Computed values

Q: What does HSE give for MgPSb3Si2Zn (P1)?
A: The longest distance from Si to its first shell of neighbours is 2.599 Å.

Task: estimate the r²SCAN result for ordered Si0.375Ge0.625O2 (P1) (under 6 GPa pressure).
Answer: longest distance from Si to its first shell of neighbours 1.632 Å and change in volume -6.755 %